According to r2SCAN, Ca3NiSi6 (R-3m) has a density of 2.76 g/cm³ and a states at Fermi level of 0.181 per eV per atom.
According to r2SCAN, Al1 N1 Sc2 Y1 (P4/mmm, #123) has a mean Bader basin volume (Y) of 16.0 Å³, a mean Bader basin volume (Sc) of 12.6 Å³, a mean Bader basin volume (Al) of 37.1 Å³ and a mean Bader basin volume (N) of 15.0 Å³.